Calculated properties

With DFT (r2SCAN), we obtain for Sc$_{4}$CuAuC$_{2}$ (space group No. 187) an occupation n_3d per Sc atom of 1.8, an occupation n_3d per Cu atom of 9.7, an occupied Cu 3d band center relative to the Fermi level of -3.22 eV, an occupation n_5d per Au atom of 9.7, an occupied Au 5d band center relative to the Fermi level of -5.10 eV and an occupation n_2p per C atom of 3.5.

Calculations on PbFe(TeO3)2 (space group C2/c) with r2SCAN+U+rVV10 yield an occupation n_5s per Te atom of 1.3, a DOS-weighted average of E − E$_{VBM}$ over occupied Te 5s states of -9.27 eV, an occupation n_5p per Te atom of 2.0, a DOS-weighted average of E − E$_{VBM}$ over occupied Te 5p states of -5.26 eV, an occupation n_2p per O atom of 5.0 and a DOS-weighted average of E − E$_{VBM}$ over occupied O 2p states of -3.75 eV.

With DFT (r2SCAN), we obtain for Ti4GeSbN2 (space group P-6m2) an occupation n_5s per Sb atom of 1.6, an occupied Sb 5s band center relative to the Fermi level of -10.36 eV, an occupation n_5p per Sb atom of 3.5, an occupied Sb 5p band center relative to the Fermi level of -4.14 eV, an occupation n_2p per N atom of 4.1 and an occupied N 2p band center relative to the Fermi level of -5.54 eV.

Calculations on Na$_{3}$Cd$_{2}$PdO$_{6}$ (space group No. 12) with DFT (r2SCAN) yield an occupation n_4d per Cd atom of 9.9, an occupied Cd 4d band center relative to the Fermi level of -6.62 eV, an occupation n_4d per Pd atom of 7.8, an occupied Pd 4d band center relative to the Fermi level of -3.69 eV, an occupation n_2p per O atom of 5.1 and an occupied O 2p band center relative to the Fermi level of -2.14 eV.

With r2SCAN+rVV10, we obtain for NaTa$_{2}$Te$_{4}$ (space group No. 12) an occupation n_5d per Ta atom of 4.1, an occupied Ta 5d band center relative to the Fermi level of -2.17 eV, an occupation n_5s per Te atom of 1.8, an occupied Te 5s band center relative to the Fermi level of -11.27 eV, an occupation n_5p per Te atom of 4.4 and an occupied Te 5p band center relative to the Fermi level of -2.90 eV.

Calculations on K$_{2}$Tl$_{4}$O$_{7}$ (space group No. 162) with DFT (r2SCAN) yield an occupation n_2p per O atom of 5.0 and a DOS-weighted average of E − E$_{VBM}$ over occupied O 2p states of -1.67 eV.

Calculations on Ga2GeCl8 (space group C2/m) with r2SCAN+rVV10 yield an occupation n_3p per Cl atom of 5.3 and a DOS-weighted average of E − E$_{VBM}$ over occupied Cl 3p states of -2.22 eV.

Calculations on GaHf$_{5}$S$_{8}$ (space group No. 12) with DFT (r2SCAN) yield an occupation n_4s per Ga atom of 1.9, an occupied Ga 4s band center relative to the Fermi level of -5.49 eV, an occupation n_4p per Ga atom of 0.9, an occupation n_5d per Hf atom of 2.9, an occupation n_3p per S atom of 4.6 and an occupied S 3p band center relative to the Fermi level of -4.60 eV.